First-principles data

crystal, space group, method, result
WVGdO₆, P312, DFT-r2SCAN, conventional cell volume 113.0 Å³; number of formula units Z 1
ordered MgS₀.₅Te₀.₅, P3m1, DFT-PBEsol, unit cell volume 110.0 Å³; number of atoms in the cell 4